Calculated properties

Q: What does r2SCAN+U give for trigonal NiAs2O6 (space group P-31m)?
A: The K_0 is 175 GPa.

Task: estimate the DFT-r2SCAN result for Cu9In4 (space group P-43m).
Answer: K_0 121 GPa

Task: estimate the DFT-r2SCAN result for monoclinic Al2Y4P (space group C2/m).
Answer: K_0 64 GPa

Q: What does MACE-MPA-0 (machine-learned potential) give for tetragonal Sn4CoFe4 (space group I4/m)?
A: The K_0 is 57 GPa.

Q: What does DFT-PBEsol give for orthorhombic ZnSrBaAs2 (space group Cmc21)?
A: The K_0 is 44 GPa.

Q: What does vdW-DF3-opt2 give for monoclinic NbInO4 (space group P2/c)?
A: The K_0 is 169 GPa.
In experiments on it, the bulk modulus is 179 GPa (wolframite).

Q: What does r2SCAN+rVV10 give for Al2Si4O10(O2) (space group P-1)?
A: The K_0 is 56 GPa.

Q: What does DFT-r2SCAN give for hexagonal InPtMg2 (space group P63/mmc)?
A: The K_0 is 89 GPa.